Pd$_{3}$In$_{2}$ (space group Fddd) by DFT-r2SCAN -> volume 18 Å³/atom
ZnAl$_{3}$ (space group I4/mmm) by DFT-PBEsol (remark: without LO-TO splitting) -> highest zone-center phonon frequency 302 cm-1
USnCl$_{6}$ (space group P$\bar{3}$1c) by r2SCAN+U -> site moments (U) 1.90 μB
Cu$_{3}$Pb (space group Pmmn) by DFT-PBEsol -> volume 15 Å³/atom